With r²SCAN + spin-orbit coupling, we obtain for Cu$_2$ZnGeTe$_3$S (Cm, #8) (remark: The undoped crystal's own electrons and holes change the coefficient by 10 μV/K or more up to 10¹⁹ per cm³ at 300 K, up to 10²⁰ at 600 K and up to 10²⁰ at 900 K, and the second set's often at heavier doping and lower temperature too. Those values, of which some even have their sign reversed, hang on the overlap, and on giving electrons and holes the same relaxation time. r2SCAN can close a real gap. HSE06 gives these bands a gap of 0.41 eV) an intrinsic carrier concentration at room temperature of 1.2e+19 cm⁻³, an intrinsic carrier concentration at 600 K of 2.6e+19 cm⁻³ and an intrinsic carrier concentration at 900 K of 5.4e+19 cm⁻³.